First-principles data

compound & space group & theory & result \\
\hline
Ba2YMn3O7 & Pmmm, #47 & r²SCAN+U & energy above the convex hull 32 meV atom⁻¹; electronic density of states at the Fermi level N(EF) 0.10 per eV per atom; Sommerfeld parameter γ from the bare DOS at EF 3.1 mJ/(mol K²); crystal density 5.88 g/cm³ \\
V3AuN & Cmmm, #65 & r²SCAN & energy above the convex hull 33 meV atom⁻¹; cohesive energy of the solid 5.14 eV per atom; electronic density of states at the Fermi level N(EF) 0.72 per eV per atom; Sommerfeld parameter γ from the bare DOS at EF 8.55 mJ/(mol K²); crystal density 9.51 g/cm³; heat of formation with spin-orbit effects included -0.716 eV per atom \\
RuIrO4 & I4_1md, #109 & r²SCAN & energy above the convex hull 0.0 meV atom⁻¹; cohesive energy of the solid 5.21 eV per atom; electronic density of states at the Fermi level N(EF) 0.23 per eV per atom; Sommerfeld parameter γ from the bare DOS at EF 3.18 mJ/(mol K²); crystal density 9.38 g/cm³; heat of formation with spin-orbit effects included -1.101 eV per atom \\
SrZn2Ti2O7 & Imm2 & r²SCAN & CV at 50 K 38 J/(mol K); CV at 100 K 100 J/(mol K); CV at 200 K 187 J/(mol K); CV at 298 K 232 J/(mol K); CV at 600 K 278 J/(mol K); CV at 1000 K 292 J/(mol K) \\
Ni2AlO4 & Fd-3m, #227 & r²SCAN & energy above the convex hull 57 meV atom⁻¹; cohesive energy of the solid 5.33 eV per atom; electronic density of states at the Fermi level N(EF) 0.52 per eV per atom; Sommerfeld parameter γ from the bare DOS at EF 8.54 mJ/(mol K²); crystal density 5.23 g/cm³ \\
Y2FeC4 & Ibam & r²SCAN & volume V at T = 300 K 13.02 Å3/atom; theoretical density at a temperature of 300 K 5.13 g/cm³; static-lattice bulk modulus 147 GPa; B(0 K) 143 GPa; B(300 K) 140 GPa; Cp at 300 K 126.7 J/(mol K) \\
Rb(O2)4 & C2/m & r²SCAN+rVV10 & energy above the convex hull 0.0 meV atom⁻¹; cohesive energy of the solid 3.01 eV per atom; electronic density of states at the Fermi level N(EF) 0.09 per eV per atom; Sommerfeld parameter γ from the bare DOS at EF 1.98 mJ/(mol K²); crystal density 2.62 g/cm³ \\
NbSi & Cmcm, #63 & PBEsol+DMFT & electronic heat capacity coefficient 2.968 mJ/(mol K²) \\